First-principles data

LDA run on α-TiNI (space group Pmmn) finished: unit-cell volume (Z = 2) = 119.7 Å³
LDA run on WC-type RuB finished: volume of the unit cell (2 atoms) = 19.50 Å³, volume per atom = 9.750 Å³
SevenNet-l3i5 (machine-learned potential) run on MgHg3Te4 (space group I-42m) finished: volume of the conventional unit cell = 583.2 Å³, number of atoms in the cell = 16
r2SCAN+D3(BJ)-ATM run on HgAlSCl (space group #156) (remark: doubtful: it relaxed to a cell whose proportions differ from the given one's by over 8%) finished: volume of the unit cell (Z = 1) = 104.4 Å³, volume per atom = 26.09 Å³
r²SCAN run on Zn2Sc2O5 (space group #160) finished: volume of the unit cell (hexagonal axes, Z = 3) = 329.4 Å³
PBEsol run on TaPSe (space group #71) (remark: doubtful: it relaxed to a cell whose proportions differ from the given one's by over 8%) finished: volume of the unit cell = 203.8 Å³, number of formula units Z = 4
rMS-RPBEl run on CsKRbBiF6 (space group #146) finished: unit cell volume (hexagonal axes) = 727.2 Å³, number of formula units Z = 3
r²SCAN run on Pd5CoGe3 (space group #38) finished: unit-cell volume = 261.5 Å³, number of atoms in the cell = 18, volume per atom = 14.53 Å³
LDA run on CaLaAuCu (space group #216) finished: unit-cell volume = 361.4 Å³, number of formula units Z = 4
PET-OMat-S (machine-learned potential) run on InAlB2N4 (space group Pmm2) finished: volume of the unit cell (8 atoms) = 73.42 Å³
PBEsol run on GaScO3 (space group #12) finished: unit cell volume (Z = 4) = 235.7 Å³
r2SCAN+rVV10 run on CdIn2Te4 (space group #121) finished: unit cell volume = 491.7 Å³, number of atoms in the cell = 14